DFT results

Formula  Symmetry  Case  Method  Surface EA [eV]
Ba2 O11 Te2 V2  P2<sub>1</sub>/m, monoclinic  (100) surface plane, 2 O termination above 2 Ba, from the bulk band edges  HSE  1.88